Simulation summary

CaCl2-type CaBr2 in Pnnm by PBEsol → unit cell volume (Z = 2) 190.9 Å³
Hg2MgSe2S in Cmc21 by r²SCAN+rVV10 → unit cell volume (Z = 4) 640.8 Å³
AgNb in P4/mmm by PBEsol → conventional cell volume (Z = 1) 33.62 Å³, volume per atom 16.81 Å³
Fr2NbSeI3Cl2 in Cm by PET-MAD-S 1.6 (machine-learned potential) → cell volume (18 atoms) 699.5 Å³
Au2PTe3I2 in Pm by PBE → cell volume 245.0 Å³, number of atoms in the cell 8
Mn2CaF6 in I4/mmm by r²SCAN+U → conventional cell volume 218.7 Å³, number of formula units Z 2
MoNbTiGe in P4mm by r²SCAN+rVV10 → cell volume V 64.42 Å³, number of formula units Z 1, volume per atom 16.11 Å³
In2AgAsTe2 in I-4m2 by r2SCAN → unit cell volume 385.2 Å³, number of atoms in the cell 12, volume per atom 32.10 Å³
Al3In2IrSc3 in P-62m by r2SCAN → cell volume 175.4 Å³, number of formula units Z 1
GaIn4Mg6Ba6Ge in P-62m by mBEEF → unit cell volume 588.6 Å³, number of atoms in the cell 18
RuOsK2O6 in R-3m by PBEsol (remark: doubtful) → unit cell volume (hexagonal axes, Z = 6) 698.1 Å³
NbU3K4O12 in Im-3m by r²SCAN+U → unit cell volume (40 atoms) 606.4 Å³
TlKRb2Cl4 in R-3m by r²SCAN+rVV10 → unit cell volume (hexagonal axes) 673.2 Å³, number of formula units Z 3, volume per atom 28.05 Å³
Ni8Ge in I4/mmm by r2SCAN → unit-cell volume (Z = 2) 193.7 Å³
NaSnAsO7C in P21 by r2SCAN → cell volume 316.6 Å³, number of formula units Z 2
Zr4HfInN4 in Cm by PET-MAD-S 1.6 (machine-learned potential) → cell volume 297.7 Å³, number of atoms in the cell 20
Ti36Al20N21 in P3m1 by r2SCAN → unit cell volume 986.4 Å³, number of atoms in the cell 77
cinnabar-type HgTe by CHGNet 0.3.0+D3(BJ) (machine-learned potential) (remark: doubtful: it relaxed to a cell whose proportions differ from the given one's by over 8%) → unit cell volume 185.2 Å³, number of atoms in the cell 6
Sn2HgSeTe2 in I4/mmm by r2SCAN → unit-cell volume 357.4 Å³, number of atoms in the cell 12, volume per atom 29.78 Å³
Ni3O8 in R-3 by r2SCAN → unit cell volume (hexagonal axes) 301.6 Å³, number of atoms in the cell 33
Zr2Ag in I4/mmm by rVV10 → unit cell volume (6 atoms) 130.8 Å³
Au2V in Immm by BEEF-vdW (remark: not the ground state; doubtful: it relaxed to a cell whose proportions differ from the given one's by over 8%) → cell volume 104.2 Å³, number of formula units Z 2, volume per atom 17.36 Å³
Hg5CdS3Se3 in P3m1 by Stillinger-Weber (force field) → conventional cell volume (12 atoms) 318.0 Å³
Zn4Hg3Se7 in R3 by r2SCAN → unit cell volume (hexagonal axes, Z = 3) 1066 Å³